DFT results

## CdO (P42/mnm)
DFT-PBEsol results
cell volume V (Z = 4): 136.3 Å³

## Lu₂N (R-3m)
rVV10 results
unit cell volume (hexagonal axes, 9 atoms): 170.1 Å³

## HfZr₂Pt₄Bi₄ (Fmm2)
MACE-MPA-0+D3(BJ) (machine-learned potential) results
cell volume V (44 atoms): 1073 Å³

## La₃RhIrPdSn₃ (P-6)
DFT-r2SCAN results
volume of the conventional unit cell (9 atoms): 210.6 Å³

## rock-salt GeS (Fm-3m)
PET-OMat-S (machine-learned potential) results
unit-cell volume: 160.7 Å³
number of formula units Z: 4

## Rb₂PdH₂ (I4/mmm)
sX-LDA results
unit cell volume: 218.6 Å³
number of formula units Z: 2

## Ba₂Au₄ZnSn₃ (P-4m2)
DFT-r2SCAN results
cell volume: 254.1 Å³
number of formula units Z: 1

## MoNi₆Al (P4/mmm)
DFT-r2SCAN results
volume of the unit cell (Z = 1): 90.13 Å³

## VHg₂Ga (P4/mmm)
DFT-PBEsol results
unit cell volume: 69.05 Å³
number of atoms in the cell: 4

## GaAlSb₂ (I-42d)
PET-OMAD-S (machine-learned potential) results
cell volume V: 461.2 Å³
number of formula units Z: 4

## Fe₉Al₂In₁₀ (C2)
PET-OMat-S (machine-learned potential) results
cell volume V (42 atoms): 725.7 Å³

## NiCoO₂ (R-3m)
DFT (LDA) results
conventional cell volume (hexagonal axes, Z = 3): 108.1 Å³

## Fe₉MnPtPd (Pm)
PET-OMat-S (machine-learned potential) results
volume of the conventional unit cell (12 atoms): 149.0 Å³
volume per atom: 12.41 Å³

## CoSi (Fm-3m)
DFT-PBE results
unit cell volume (8 atoms): 101.3 Å³
volume per atom: 12.66 Å³

## Ge₆SSeTe₄ (Cm)
MACE-MPA-0 (machine-learned potential) results
unit-cell volume: 779.2 Å³
number of formula units Z: 2
volume per atom: 32.47 Å³

## W₅Fe (P4/mmm)
DFT-HSE06 results
cell volume (6 atoms): 91.90 Å³
volume per atom: 15.32 Å³